Calculated properties

With r2SCAN meta-GGA, we obtain for tetragonal PtPd2Ni9 in P4/mmm, No. 123 an energy above the convex hull of 28 meV/atom, an atomization energy per atom of 4.65 eV atom⁻¹, a total DOS at the Fermi energy of 1.25 per eV per atom, an unrenormalized Sommerfeld coefficient γ0 of 35.3 mJ/(mol K²), a calculated density of 10.98 g/cm3 and a SOC-corrected formation energy of -0.006 eV atom⁻¹.
With PBEsol+DMFT, we obtain for TiAu2 in I4/mmm an electronic specific heat coefficient Cel/T of 6.243 mJ/(mol K²).
Calculations on ZnO in F-43m with r2SCAN, harmonic, at constant volume yield a Cv (r2SCAN, harmonic, T = 298 K) of 39.8 J/(mol K). Experimentally, ZnO (zincite, P63mc) has a heat capacity of 40.25 J/(mol K) (298 K).
Calculations on orthorhombic SnHfO4 in Pmn2_1, No. 31 with r2SCAN meta-GGA yield a lowest ω_opt(Γ) (< 0 if imaginary) of 89.62 cm⁻¹, a linear CTE α_avg (300 K) of 8.587 ×10⁻⁶ K⁻¹, an overall Grueneisen parameter (T = 300 K) of 1.738, a Cp at 300 K of 113.40 J/(mol K) and a standard entropy at 298.15 K of 109.80 J/(mol K).